First-principles data

At the DFT (r2SCAN) level, LaPt (space group Cmcm) shows a resistivity × MFP, worst axis of 16.3 ×10⁻¹⁶ Ω m².

At the DFT (r2SCAN) level, LaNi2PtB (space group Imma) shows a resistivity × MFP, worst axis of 37.3 ×10⁻¹⁶ Ω m².

According to DFT (r2SCAN), BaMg2Au4Zn (space group R-3m) has a resistivity × MFP, worst axis of 38.5 ×10⁻¹⁶ Ω m².

At the DFT (r2SCAN) level, Fe4Rh2GaSi (space group P-4m2) shows a resistivity × MFP, worst axis of 11.3 ×10⁻¹⁶ Ω m² and a spin polarisation of the current of 66 %.

According to DFT (r2SCAN), CaMg3Rh2 (space group P6/mmm) has a resistivity × MFP, worst axis of 27.6 ×10⁻¹⁶ Ω m².

At the DFT (r2SCAN) level, Sr2Zn3Ge (space group Fmmm) shows a resistivity × MFP, worst axis of 72.2 ×10⁻¹⁶ Ω m².

At the DFT (r2SCAN) level, La2TiRh3P4 (space group P-4m2) shows a resistivity × MFP, worst axis of 577 ×10⁻¹⁶ Ω m².

At the DFT (r2SCAN) level, Zr3PbO (space group Cmcm) shows a resistivity × MFP, worst axis of 27.7 ×10⁻¹⁶ Ω m².

At the DFT (r2SCAN) level, Sr2Ni3PtGe4 (space group P-4m2) shows a resistivity × MFP, worst axis of 35.1 ×10⁻¹⁶ Ω m².

According to DFT (r2SCAN), La3Ga2Si2 (space group C2/m) has a resistivity × MFP, worst axis of 44.2 ×10⁻¹⁶ Ω m².

At the DFT (r2SCAN) level, ScCo2Ga3 (space group Cmcm) shows a resistivity × MFP, worst axis of 21.1 ×10⁻¹⁶ Ω m².

At the DFT (r2SCAN) level, Y2Pt2In (space group P4/mbm) shows a resistivity × MFP, worst axis of 16.4 ×10⁻¹⁶ Ω m².

According to DFT (r2SCAN), Ni8GeSi2 (space group Immm) has a resistivity × MFP, worst axis of 21.2 ×10⁻¹⁶ Ω m².

At the DFT (r2SCAN) level, CaZnSi (space group P6_3/mmc) shows a resistivity × MFP, worst axis of 94.1 ×10⁻¹⁶ Ω m².

According to DFT (r2SCAN), Ti3In2Al (space group P4/mmm) has a resistivity × MFP, worst axis of 111 ×10⁻¹⁶ Ω m².

At the DFT (r2SCAN) level, ZnPd2PtO6 (space group Cmmm) shows a resistivity × MFP, worst axis of 613 ×10⁻¹⁶ Ω m².

At the DFT (r2SCAN) level, Ba2PtIn3 (space group Cm) shows a resistivity × MFP, worst axis of 103 ×10⁻¹⁶ Ω m².

At the DFT (r2SCAN) level, Rh4Sb3Te5 (space group R3) shows a resistivity × MFP, worst axis of 43.7 ×10⁻¹⁶ Ω m².

According to DFT (r2SCAN), Nb2Mn3Co (space group R-3m) has a resistivity × MFP, worst axis of 24.9 ×10⁻¹⁶ Ω m².

According to DFT (r2SCAN), HfNiAs (space group P-6m2) has a resistivity × MFP, worst axis of 13.9 ×10⁻¹⁶ Ω m².

According to DFT (r2SCAN), NiCu2P (space group R3m) has a resistivity × MFP, worst axis of 28.6 ×10⁻¹⁶ Ω m².

At the DFT (r2SCAN) level, Mg6Rh5Au (space group Cmmm) shows a resistivity × MFP, worst axis of 13.0 ×10⁻¹⁶ Ω m².

At the DFT (r2SCAN) level, ScNb2Al (space group P4/mmm) shows a resistivity × MFP, worst axis of 18.3 ×10⁻¹⁶ Ω m².

At the DFT (r2SCAN) level, Zr4GeC2 (space group Cmcm) shows a resistivity × MFP, worst axis of 25.9 ×10⁻¹⁶ Ω m².

At the DFT (r2SCAN) level, CaCo2GeN (space group Cmcm) shows a resistivity × MFP, worst axis of 30.8 ×10⁻¹⁶ Ω m².

At the DFT (r2SCAN) level, Sr5Si6 (space group Cmmm) shows a resistivity × MFP, worst axis of 72.6 ×10⁻¹⁶ Ω m².

At the DFT (r2SCAN) level, Ti6MnFe (space group I4/mmm) shows a resistivity × MFP, worst axis of 33.5 ×10⁻¹⁶ Ω m².

At the r2SCAN+rVV10 level, YSnTe (space group P4/nmm) shows a resistivity × MFP, worst axis of 62.5 ×10⁻¹⁶ Ω m².

According to DFT (r2SCAN), Sr2PdAl6 (space group P-3m1) has a resistivity × MFP, worst axis of 18.4 ×10⁻¹⁶ Ω m².

According to r2SCAN+rVV10, CaLa3Y2Te6 (space group C2/m) has a resistivity × MFP, worst axis of 23.7 ×10⁻¹⁶ Ω m².

At the DFT (r2SCAN) level, Sc6Se2S3 (space group C2/m) shows a resistivity × MFP, worst axis of 44.5 ×10⁻¹⁶ Ω m².

At the DFT (r2SCAN) level, La5YMg2 (space group I4/mmm) shows a resistivity × MFP, worst axis of 19.6 ×10⁻¹⁶ Ω m².